First-principles data

r²SCAN predicts that GaBP2 (P3m1) has a cell volume of 63.04 Å³, a number of formula units Z of 1 and a volume per atom of 15.76 Å³.
r²SCAN predicts that GaInCs2O4 (#82) has a cell volume of 310.9 Å³ and a number of formula units Z of 2.
PBEsol gives BiAs3Se6 (#11) a cell volume (20 atoms) of 494.1 Å³.
r²SCAN+U gives Sr2BiNiO6 (P21/c) a cell volume (20 atoms) of 259.2 Å³.
r²SCAN+SOC gives AgPt8 (#162) a cell volume of 139.0 Å³ and a number of atoms in the cell of 9.
PET-OMat-S (machine-learned potential) predicts that BaSrTi2O6 (P4/mmm) has a cell volume of 126.9 Å³ and a number of atoms in the cell of 10.
r²SCAN gives SnIrMnTi (#216) a cell volume of 237.7 Å³, a number of formula units Z of 4 and a volume per atom of 14.86 Å³.
r²SCAN gives SrNaP (#189) a cell volume of 228.2 Å³ and a number of formula units Z of 3.
rev-vdW-DF2 gives ScInGe2Sb2Te8 (R3m) a cell volume (hexagonal axes, 42 atoms) of 1265 Å³.
r²SCAN+rVV10 predicts that ilmenite-type ZnSnO3 (R-3) has a cell volume (hexagonal axes) of 338.7 Å³, a number of atoms in the cell of 30 and a volume per atom of 11.29 Å³.
PBEsol gives Al5LaY4 (#123) a cell volume of 233.7 Å³ and a number of formula units Z of 1.
MACE-MPA-0 (machine-learned potential) predicts that TiZrHf2O8 (#44) has a cell volume of 296.8 Å³, a number of formula units Z of 2 and a volume per atom of 12.37 Å³.
rMS-RPBEl predicts that MgBe2F6 (P-31m) has a cell volume of 80.63 Å³, a number of atoms in the cell of 9 and a volume per atom of 8.959 Å³.
r²SCAN predicts that Ta3VIr4 (P2/m) has a cell volume (Z = 1) of 122.9 Å³.
PBE+D3(BJ) gives MoTiS3Se (#156) a cell volume (Z = 1) of 110.3 Å³.
r²SCAN+rVV10 predicts that KSnH3 (Cm) has a cell volume (Z = 2) of 200.2 Å³ and a volume per atom of 20.02 Å³.